Ba in #229, +2.4% uniaxial strain along [111] by PET-MAD-S 1.6 (machine-learned potential) → energy difference ΔE with respect to the unstrained lattice 2.037 meV atom⁻¹, applied uniaxial stress (σ > 0 for tension) 0.426 GPa
Al in Fm-3m, +1% uniaxial strain along [110] by MEAM (force field) → energy difference ΔE with respect to the unstrained lattice 0.397 meV atom⁻¹, applied uniaxial stress (σ > 0 for tension) 0.755 GPa
tetragonal ZrO₂, +3% uniaxial strain along [110] by PET-OMat-S (machine-learned potential) → energy difference ΔE with respect to the unstrained lattice 12.03 meV atom⁻¹, applied uniaxial stress (σ > 0 for tension) 11.07 GPa
3C-SiC, +1.2% uniaxial strain along [110] by PET-MAD-S 1.6 (machine-learned potential) → energy difference ΔE with respect to the unstrained lattice 1.843 meV atom⁻¹, applied uniaxial stress (σ > 0 for tension) 4.829 GPa
Cs₂PbCl₆ in #225, +2.4% biaxial strain in the (001) plane, other dimensions held by PBEsol → energy difference ΔE with respect to the unstrained lattice 2.448 meV atom⁻¹, average in-plane stress (tensile positive) 0.495 GPa
zinc-blende ZnS in F-43m, -1.6% uniaxial strain along [111] by Stillinger-Weber (force field) → energy difference ΔE with respect to the unstrained lattice 1.082 meV atom⁻¹, applied uniaxial stress (σ > 0 for tension) -1.123 GPa
Mg2ZnO3 in C2/m, -3% biaxial strain in the (001) plane, other dimensions held by rigid-ion Morse (force field) → energy difference ΔE with respect to the unstrained lattice 24.56 meV atom⁻¹, average in-plane stress (tensile positive) -15.25 GPa
rock-salt NaBr in Fm-3m, +2% biaxial strain in the (111) plane by PBEsol → energy difference ΔE with respect to the unstrained lattice 1.603 meV atom⁻¹, average in-plane stress (tensile positive) 0.660 GPa